Simulation summary

Zn30OTe24S5 [P1]
functional: HSEsol
cell volume V (60 atoms): 1535 Å³

Ir7Sn [Fm-3m]
functional: DFT (LDA)
unit-cell volume: 463.6 Å³
number of atoms in the cell: 32

lacunar spinel GaNb4S8
functional: DFT (PBEsol)
unit cell volume: 975.5 Å³
number of atoms in the cell: 52

fluorite-type SiO2
functional: DFT (LDA)
unit cell volume: 93.17 Å³
number of formula units Z: 4

AgNi3Al4 [Cmmm]
functional: LAK
unit cell volume (Z = 2): 212.4 Å³

Sr2OBrI [C2/m]
functional: DFT (r2SCAN)
unit cell volume: 665.7 Å³
number of atoms in the cell: 20
volume per atom: 33.28 Å³

CdSiP2 chalcopyrite
functional: DFT (LDA)
cell volume V (16 atoms): 329.0 Å³
volume per atom: 20.56 Å³

Ag2PbBr4 [C2/m]
functional: DFT (r2SCAN)
remark: doubtful: it relaxed to a cell whose proportions differ from the given one's by over 8%
volume of the conventional unit cell: 443.0 Å³
number of formula units Z: 2
volume per atom: 31.65 Å³

Li2PbSnCl8 [P-1]
functional: r2SCAN+rVV10
unit cell volume (12 atoms): 302.2 Å³

antifluorite Li2Te [Fm-3m]
functional: PET-OMAD-S (machine-learned potential)
unit cell volume: 268.0 Å³
number of atoms in the cell: 12

CaPdAlSi2 [I-4m2]
functional: DFT (PBEsol)
unit cell volume: 172.2 Å³
number of atoms in the cell: 10

ScHf6N8 [Fm-3m]
functional: DFT (r2SCAN)
unit cell volume (Z = 4): 721.8 Å³

RbLi2InBrCl5 [P1]
functional: DFT (PBEsol)
volume of the conventional unit cell (Z = 1): 279.5 Å³
volume per atom: 27.95 Å³

Ta3WS8 [Imm2]
functional: r2SCAN+rVV10
cell volume V: 456.2 Å³
number of formula units Z: 2
volume per atom: 19.01 Å³

ZnCdNi4O8 [I-4m2]
functional: PET-OMat-S (machine-learned potential)
volume of the unit cell: 304.9 Å³
number of atoms in the cell: 28
volume per atom: 10.89 Å³

wurtzite Si0.5Ge0.5 [P6_3mc]
functional: DFT (PBEsol)
volume of the conventional unit cell (4 atoms): 84.77 Å³
volume per atom: 21.19 Å³

ScGaN2 [R-3m]
functional: WC
conventional cell volume (hexagonal axes, 12 atoms): 125.0 Å³
volume per atom: 10.42 Å³

Cu2ZnTiS4 [I-4]
functional: DFT (r2SCAN)
unit cell volume: 301.4 Å³
number of atoms in the cell: 16

WAl6Ge [Pm-3]
functional: DFT (r2SCAN)
volume of the unit cell (8 atoms): 124.7 Å³

Sc2C [Fd-3m]
functional: DFT (PBEsol)
cell volume: 827.3 Å³
number of atoms in the cell: 48

Ca2CuO3 [Immm]
functional: r2SCAN+rVV10
volume of the conventional unit cell: 147.2 Å³
number of atoms in the cell: 12
volume per atom: 12.27 Å³

GaP [R-3m]
functional: AM05
unit-cell volume (hexagonal axes): 248.0 Å³
number of formula units Z: 6

KH2SI [Pmma]
functional: rev-vdW-DF2
unit cell volume: 295.4 Å³
number of formula units Z: 2

NbRuCu2 [P4/mmm]
functional: HISS+SOC
unit cell volume (4 atoms): 54.21 Å³
volume per atom: 13.55 Å³

NaNbBr3Cl5 [P1]
functional: r2SCAN+rVV10
conventional cell volume: 281.4 Å³
number of formula units Z: 1
volume per atom: 28.14 Å³

ZrSnF6 [P2/c]
functional: r2SCAN+rVV10
cell volume V: 214.9 Å³
number of formula units Z: 2

Rb2CoF4 [I4/mmm]
functional: r2SCAN+U
cell volume V: 234.6 Å³
number of formula units Z: 2

pyrochlore Mn2Sc2O7
functional: hybrid DFT (HSE06)
volume of the unit cell: 872.1 Å³
number of formula units Z: 8
volume per atom: 9.910 Å³

Sn2PtS6 [C2/m]
functional: SevenNet-0+D3(BJ) (machine-learned potential)
unit cell volume: 371.8 Å³
number of formula units Z: 2
volume per atom: 20.65 Å³

CsSnClBr2 [Amm2]
functional: DFT (PBEsol)
unit cell volume: 364.9 Å³
number of formula units Z: 2
volume per atom: 36.49 Å³

W3Mo [P-1]
functional: EAM (force field)
conventional cell volume: 127.0 Å³
number of formula units Z: 2

Nb10PdPt [C2/m]
functional: r2SCAN+SOC
cell volume: 417.9 Å³
number of formula units Z: 2